A missing Zr atom (VZr) in triclinic Mg$_4$ZrN$_4$ in P$\bar{1}$ was studied in r2SCAN with HSE06 band edges (remark: further charges may be stable), where its (+4/+2) level relative to the valence band maximum equals 0.71 eV, its (+4/+2) level's depth below the conduction band minimum equals 1.70 eV, its (+2/+1) level relative to the valence band maximum equals 1.34 eV, its (+2/+1) level's depth below the conduction band minimum equals 1.06 eV, its (+1/-3) level relative to the valence band maximum equals 1.99 eV and its (+1/-3) level's depth below the conduction band minimum equals 0.42 eV.

Within DD-RSH-CAM, interstitial H in RbPt2S3 in R-3m is found to have a (+1/0) level relative to the valence band maximum of 0.80 eV, a (+1/0) level's depth below the conduction band minimum of 1.79 eV, a (0/-1) level relative to the valence band maximum of 1.95 eV and a (0/-1) level's depth below the conduction band minimum of 0.64 eV.

Si on Al's site in Lu3Al5O12 in Ia-3d (site 24d at 0.38 0 0.25) was studied in DD-RSH-CAM (remark: further charges may be stable), where its (+1/0) level relative to the valence band maximum equals 7.76 eV, its (+1/0) level's depth below the conduction band minimum equals 0.77 eV, its (0/-1) level relative to the valence band maximum equals 7.95 eV and its (0/-1) level's depth below the conduction band minimum equals 0.58 eV.

Ni replacing Al (NiAl) in monoclinic Ca$_3$Al$_2$P$_4$ in C2/c was studied in r2SCAN with HSE06 band edges, where its (+1/0) level relative to the valence band maximum equals 0.26 eV, its (+1/0) level's depth below the conduction band minimum equals 1.67 eV, its (0/-1) level relative to the valence band maximum equals 0.51 eV, its (0/-1) level's depth below the conduction band minimum equals 1.42 eV, its (-1/-2) level relative to the valence band maximum equals 1.22 eV and its (-1/-2) level's depth below the conduction band minimum equals 0.71 eV.

Within HSE06, the Ti self-interstitial ($\mathrm{Ti_{i}}$) in normal spinel Mg$_2$TiO$_4$ is found to have a (+4/+3) level relative to the valence band maximum of 2.87 eV, a (+4/+3) level's depth below the conduction band minimum of 3.43 eV, a (+3/+2) level relative to the valence band maximum of 2.93 eV, a (+3/+2) level's depth below the conduction band minimum of 3.37 eV, a (+2/+1) level relative to the valence band maximum of 4.57 eV and a (+2/+1) level's depth below the conduction band minimum of 1.73 eV.

Within DD-RSH-CAM, Ti replacing Zr (TiZr) in ordered Hf$_{0.5}$Zr$_{0.5}$O$_2$ in Cmmm is found to have a (+2/+1) level relative to the valence band maximum of 1.07 eV, a (+2/+1) level's depth below the conduction band minimum of 5.38 eV, a (+1/0) level relative to the valence band maximum of 1.55 eV, a (+1/0) level's depth below the conduction band minimum of 4.90 eV, a (0/-1) level relative to the valence band maximum of 3.80 eV and a (0/-1) level's depth below the conduction band minimum of 2.65 eV.

Within HSE06, Cl replacing O (ClO) in rhombohedral Ba$_3$(AsO$_4$)$_2$ in R$\bar{3}$m (Wyck. 6c, x/a = 0, y/b = 0, z/c = 0.33) is found to have a (+1/-1) level relative to the valence band maximum of 3.63 eV and a (+1/-1) level's depth below the conduction band minimum of 2.65 eV.

Mg on La's site in La3InO6 in Cmc21 (site 8b at 0.2 0.39 0.04) was studied in HSE06 (remark: further charges may be stable), where its (+1/-1) level relative to the valence band maximum equals 1.54 eV and its (+1/-1) level's depth below the conduction band minimum equals 2.74 eV.